formula	method	calculated density [g/cm³]	energy relative to the most stable decomposition products [meV/atom]	energy of cohesion [eV/atom]	experiment
orthorhombic Sc$_{2}$W$_{3}$O$_{12}$	DFT-r2SCAN	4.43	-8	6.68	density = 4.49 g/cm³